{"formula": "KCa4B3O9", "sg": "Ama2, #40", "case": "electrons as charge carriers", "xc": "HSE06 with spin–orbit coupling", "Seebeck coefficient at 600 K and a carrier concentration of 1e+18 cm⁻³ [μV K⁻¹]": -502, "Seebeck coefficient at 600 K and a carrier concentration of 1e+19 cm⁻³ [μV K⁻¹]": -306, "Seebeck coefficient at 600 K and a carrier concentration of 1e+20 cm⁻³ [μV K⁻¹]": -132}
{"formula": "AlCuOTe", "sg": "P4/nmm, #129", "xc": "PBEsol", "E_f [eV/atom]": -1.06}